Crystal  Space group  System  Functional  Remark  E<sub>f</sub> [eV/atom]  experiment
La<sub>2</sub>Be<sub>2</sub>O<sub>5</sub>  C2/c, #15  -  r2SCAN meta-GGA  -  -3.36  -
NbRh3  Pm-3m  -  PET-OMAD-S (machine-learned potential)  -  -0.55  -
Ba<sub>2</sub>NBr  R-3m, #166  -  DFT-LDA  doubtful: it includes the strain energy of another functional's geometry  -1.46  -
BaCo<sub>2</sub>O<sub>4</sub>  Ama2, #40  -  r2SCAN+U  -  -1.72  -
MnOs2O6  P312  -  r2SCAN+U  -  -1.38  -
La<sub>3</sub>U<sub>2</sub>Pt<sub>2</sub>In<sub>4</sub>  Pbam, #55  -  r2SCAN meta-GGA  -  -0.72  -
VSiO<sub>3</sub>  R3c, #161  -  r2SCAN+U  -  -2.44  -
Ga5Al(BO3)6  P-1  -  r2SCAN meta-GGA  -  -2.44  -
Li<sub>2</sub>W<sub>3</sub>O<sub>10</sub>  C2, #5  -  GGA-PBE  -  -2.12  -
Li<sub>2</sub>HfN<sub>2</sub>  P-3m1, #164  -  r2SCAN meta-GGA  -  -1.36  -
WOCl2  C2/m  no spin  r2SCAN+rVV10  -  -1.53  WOCl2 (phase not stated): formation enthalpy = -648 kJ/mol, or -1.68 eV/atom (298 K)
Cs<sub>2</sub>TeI<sub>2</sub>Cl<sub>4</sub>  C2/m, #12  -  r2SCAN+rVV10  -  -1.35  -
LaOsC<sub>2</sub>  Cc, #9  -  r2SCAN meta-GGA  -  -0.15  -
antiperovskite Ni<sub>3</sub>CuN  -  -  r2SCAN meta-GGA  -  -0.02  -
vacancy-ordered double perovskite Rb<sub>2</sub>PtI<sub>6</sub>  -  -  HSEsol  -  -0.90  -
Ag<sub>2</sub>CuTaSe<sub>4</sub>  P-42m, #111  -  GGA-PBE  -  -0.48  -
chalcopyrite CuAlSe2  I-42d  -  HSEsol  -  -0.81  -
B<sub>2</sub>F<sub>4</sub>  P2<sub>1</sub>/c, #14  -  optB86b-vdW  -  -2.43  -
NaInTe<sub>2</sub>  I4/mcm, #140  -  r2SCAN meta-GGA  -  -0.75  -
O<sub>2</sub>H<sub>4</sub>SeBr<sub>2</sub>  P1, #1  -  r2SCAN+rVV10  -  -0.69  -
HfTiSe<sub>2</sub>Te<sub>2</sub>  P2/m, #10  two-dimensional crystal, 1 layer  DFT-LDA  doubtful: it includes the strain energy of another functional's geometry  -0.90  -
GeSiO4  Cmmm  -  GGA-PBE  -  -2.08  -
AgTl2  I4/mcm  -  r2SCAN meta-GGA  -  0.06  -
Cs<sub>2</sub>Be<sub>3</sub>TeSe<sub>3</sub>  Cc, #9  -  HSEsol  -  -1.00  -